DFT results

DFT-PBEsol gives α-molybdenum disilicide [I4/mmm, tetragonal] a volume of the unit cell of 79.49 Å³ and a number of formula units Z of 2.